Simulation summary

- TiNi2Si3 [I4/mmm]: DFT (r2SCAN) conventional cell volume (24 atoms) 319.0 Å³, volume per atom 13.29 Å³
- Ac4InTe3 (actinium indium telluride) [No. 65]: DFT (r2SCAN) conventional cell volume 622.7 Å³, number of atoms in the cell 16, volume per atom 38.92 Å³
- Hf4Zr [R-3m]: DFT (r2SCAN) conventional cell volume (hexagonal axes) 339.0 Å³, number of formula units Z 3
- Cd2HgZn3Te6 [P3m1]: DFT (PBEsol) conventional cell volume (Z = 1) 372.0 Å³
- ZrTa2 intermetallic [No. 139]: DFT (PBEsol) conventional cell volume 344.5 Å³, number of formula units Z 6, volume per atom 19.14 Å³
- Tl2NpI4Br2 [No. 12]: r2SCAN+rVV10 conventional cell volume (Z = 2) 702.5 Å³, volume per atom 39.03 Å³
- Cs3K2TcO6 (cesium potassium technetium oxide) [No. 12]: DFT (r2SCAN) conventional cell volume (Z = 2) 463.7 Å³
- Pd7Co intermetallic [No. 225]: EAM (force field) conventional cell volume (Z = 4) 459.0 Å³
- MnSb4Se7 [No. 12]: r2SCAN+rVV10 conventional cell volume 636.5 Å³, number of atoms in the cell 24
- Cs2Br2Cl3F [No. 156]: DFT (PBEsol) conventional cell volume (Z = 1) 350.4 Å³
- HfTa4NbN6 (hafnium tantalum niobium nitride) [No. 8]: SevenNet-0 (machine-learned potential) conventional cell volume (Z = 2) 264.8 Å³
- CsAuGeSe3 [No. 12]: r2SCAN+rVV10 conventional cell volume 763.0 Å³, number of atoms in the cell 24